With r2SCAN, we obtain for Ruddlesden–Popper Li₂CaTa₂O₇ in Pnma a VB1–VB2 splitting of 0.00 eV.